DFT results

| Formula | Symmetry | Functional | Unit cell volume [Å³] | Number of formula units Z |
|---|---|---|---|---|
| Sc6Se3TeO2 | C2/m | GGA-PBEsol | 417.7 | 2 |